{"formula": "GaAlB₂Sb₄", "sg": "No. 25", "xc": "DFT (PBE)", "unit-cell volume (8 atoms) [Å³]": 196.6}
{"formula": "Th4CN3", "sg": "Pm-3m", "xc": "DFT (PBE)", "cell volume (Z = 1) [Å³]": 142.7}
{"formula": "monoclinic AlNbO4", "sg": "C2/m", "xc": "DFT (r2SCAN)", "unit cell volume [Å³]": 282.1, "number of atoms in the cell": 24, "volume per atom [Å³]": 11.76}
{"formula": "elemental tin", "sg": "No. 221", "xc": "PBE+D3", "unit-cell volume (1 atom) [Å³]": 29.54}
{"formula": "HfZrTi₂O₈ (hafnium zirconium titanium oxide)", "sg": "No. 47", "xc": "DFT (PBE)", "volume of the conventional unit cell (12 atoms) [Å³]": 142.4}
{"formula": "Sr₂ScUS₆ (strontium scandium uranium sulfide)", "sg": "No. 14", "xc": "DFT (r2SCAN)", "unit-cell volume [Å³]": 491.8, "number of formula units Z": 2, "volume per atom [Å³]": 24.59}
{"formula": "CaTh₂Cu₂P₄ (calcium thorium copper phosphide)", "sg": "No. 166", "xc": "DFT (r2SCAN)", "unit-cell volume (hexagonal axes) [Å³]": 577.3, "number of formula units Z": 3}
{"formula": "Sn2PbGe2STe4", "sg": "P1", "xc": "DFT (PBEsol)", "unit cell volume [Å³]": 288.9, "number of formula units Z": 1}
{"formula": "intermetallic Sc₁₂Co₆Sn", "sg": "No. 204", "xc": "DFT (r2SCAN)", "conventional cell volume [Å³]": 724.7, "number of formula units Z": 2}
{"formula": "CsLi₂AsBr₆", "sg": "No. 148", "xc": "DFT (r2SCAN)", "unit-cell volume (hexagonal axes, 30 atoms) [Å³]": 1034, "volume per atom [Å³]": 34.48}
{"formula": "Au2TiAl", "sg": "Fm-3m", "xc": "DFT (r2SCAN)", "cell volume V (Z = 4) [Å³]": 263.5, "volume per atom [Å³]": 16.47}
{"formula": "Cs2SrCaAs2", "sg": "P-4m2", "xc": "rev-vdW-DF2", "unit-cell volume (6 atoms) [Å³]": 238.1}
{"formula": "Na2MnS3", "sg": "C2/m", "xc": "DFT (r2SCAN)", "cell volume (Z = 4) [Å³]": 451.4}
{"formula": "WPtS2Se2", "sg": "Imm2", "xc": "DFT (PBEsol)", "unit cell volume (Z = 4) [Å³]": 498.2}
{"formula": "SnSb₂O₆", "sg": "No. 146", "xc": "PBE+D3(BJ)", "unit cell volume (hexagonal axes) [Å³]": 405.2, "number of atoms in the cell": 27}
{"formula": "Zn₃CdTe₄ (zinc cadmium telluride)", "sg": "No. 215", "xc": "bond-order (force field)", "conventional cell volume [Å³]": 232.0, "number of formula units Z": 1, "volume per atom [Å³]": 29.00}
{"formula": "Tl₂Sc₆Sb₃Te₆", "sg": "No. 162", "xc": "DFT (PBEsol)", "unit-cell volume (17 atoms) [Å³]": 495.5, "volume per atom [Å³]": 29.15}
{"formula": "kesterite copper cadmium germanium sulfide", "xc": "SOGGA", "unit cell volume (Z = 2) [Å³]": 307.2, "volume per atom [Å³]": 19.20}
{"formula": "copper(II) diselenite", "sg": "No. 15", "xc": "DFT (PBE)", "unit cell volume (Z = 4) [Å³]": 517.4}
{"formula": "HfRuGe (hafnium ruthenium germanide)", "sg": "No. 189", "xc": "PET-OMat-S (machine-learned potential)", "volume of the conventional unit cell (9 atoms) [Å³]": 148.0}
{"formula": "LaGeAsO6", "sg": "P312", "xc": "DFT (r2SCAN)", "conventional cell volume [Å³]": 110.7, "number of formula units Z": 1}
{"formula": "LaAg₂SbO₂Se₂", "sg": "No. 99", "xc": "LAK", "cell volume [Å³]": 163.1, "number of atoms in the cell": 8, "volume per atom [Å³]": 20.39}
{"formula": "Al₂B₂As₃P", "sg": "No. 6", "xc": "DFT (PBEsol)", "unit cell volume (8 atoms) [Å³]": 136.9, "volume per atom [Å³]": 17.11}
{"formula": "KLaZr₂O₆ (potassium lanthanum zirconium oxide)", "sg": "No. 123", "xc": "DFT (LDA)", "unit cell volume (10 atoms) [Å³]": 136.1}